First-principles data

γ-GaSe (space group R3m), +1.6% uniaxial strain along [11-20] | r2SCAN+D3(BJ) (remark: without LO-TO splitting) | highest phonon wavenumber at q = 0 (without LO–TO splitting): 308 cm-1 [measured: unstrained GaSe (γ, R3m): highest zone-centre phonon = 307.4 cm⁻¹ (single crystal, 298 K, A1 mode, Raman scattering)]
C₁₀H₁₀Br₄MnN₂ (space group No. 15) | r2SCAN+rVV10 (remark: without LO-TO splitting) | highest phonon wavenumber at q = 0 (without LO–TO splitting): 3251 cm-1